Calculated properties

[r2SCAN] scandium aluminum gallium nitride Sc2AlGaN4 (#6), at 10 GPa: computed VBM–CBM gap = 2.14 eV
[r²SCAN+rVV10] calcium lanthanum telluride Ca6LaTe8 (#225): absorption cross section per unit volume of a small sphere in water from 400 to 700 nm = 2.3 μm²/μm³, absorption cross section per unit volume of a small sphere in water from 700 to 1350 nm = 3.8 μm²/μm³